Simulation summary

cubic BiKO6SrZr (F-43m)
functional: GGA-PBE
unit cell volume: 588.8 Å³
number of atoms in the cell: 40
volume per atom: 14.72 Å³

Nb2WMo (P4/mmm)
functional: LDA
cell volume: 64.02 Å³
number of formula units Z: 1

tetragonal CoMgTe2 (P-4m2)
functional: revPBE
remark: not the ground state; doubtful
volume of the conventional unit cell: 127.5 Å³
number of atoms in the cell: 4

orthorhombic Hf3Pd4Si4 (Immm)
functional: GGA-PBEsol
unit cell volume: 343.3 Å³
number of formula units Z: 2

GaSnSbSiS6 (P-1)
functional: optB86b-vdW
unit cell volume: 498.2 Å³
number of atoms in the cell: 20
volume per atom: 24.91 Å³

hexagonal BInN2 (P-6m2)
functional: r2SCAN+rVV10
cell volume V (Z = 1): 60.09 Å³

rhombohedral trilithium hexafluoroaluminate (R-3)
functional: r²SCAN
cell volume V (hexagonal axes): 283.5 Å³
number of atoms in the cell: 30

tetragonal AsKNa2O4 (I-42m)
functional: SevenNet-l3i5 (machine-learned potential)
volume of the conventional unit cell: 253.4 Å³
number of formula units Z: 2